Simulation summary

| Crystal | Symmetry | Case | Functional | Remark | Calculated bandgap energy [eV] | experiment |
|---|---|---|---|---|---|---|
| CuInSb | No. 11 | - | HSE06 | - | 0.0 | - |
| VAu5 | P2/m | +1.5% biaxial strain in the (001) plane | r2SCAN | - | 0.0 | - |
| BaCuBSe3 | C2/m | (001) surface, 7.1 Å film | HISS+SOC | - | 2.3 | - |
| C28H12F4N4O2S2 | No. 2 | - | HSE06 | - | 0.8 | - |
| ordered Mg0.5Cd0.5CO3 | No. 148 | using the MgFeC2O6 cell parameters | B3PW91 | - | 6.4 | - |
| Ga4GeSb2Te | I-42m | - | LC-ωPBE | - | 4.8 | - |
| Sc4HfTiCo6 | I4/mmm | - | r²SCAN+rVV10 | doubtful | 0.0 | - |
| ordered Hf0.75Zr0.25O2 | No. 8 | - | B3LYP | - | 5.2 | - |
| magnesium germanium phosphide | No. 122 | (001) biaxial strain, ε_∥ = +3%, ε_⊥ = 0 | WC | - | 1.3 | unstrained MgGeP2 (sphalerite, F-43m): band gap = 2.0 eV |
| C14H12CuN2O8S2 | No. 2 | - | HSE06 | - | 3.8 | - |
| Cs2AgGdCl6 | Fm-3m | - | HSE06 | - | 5.2 | - |
| HgCd3S3Te | R3m | on the lattice of HgZn3S3Te | HSE06 | - | 0.3 | - |
| BaSnTeO6 | No. 149 | - | r2SCAN | - | 3.5 | - |
| Ga7N2P5 | No. 119 | uniaxially strained by +0.75% along [001] | LDA | - | 0.4 | - |
| KLiTiTe3 | No. 11 | - | HSE06 | - | 0.5 | - |
| RbNa2FeO3 | Pnma | - | r²SCAN+U | - | 3.3 | - |
| B8O | C2/m | - | HSE06 | - | 3.3 | - |
| HfTiV4 | F-43m | - | HSE06 | - | 0.0 | - |
| Y5Bi3 | No. 62 | - | r²SCAN+rVV10 | - | 0.0 | - |
| In2SnS | No. 122 | - | GW (G0W0 from HSE06) | - | 0.3 | - |
| LaV3O9 | P21/m | - | HSE06 | - | 4.2 | - |
| Cu2CdSnSeS3 | Cm | - | HSE06 | - | 1.1 | - |
| K2P2O5F2 | No. 15 | - | HSE06 | - | 7.1 | - |
| SrPdGe2Si | No. 107 | - | HSE06 | - | 0.0 | - |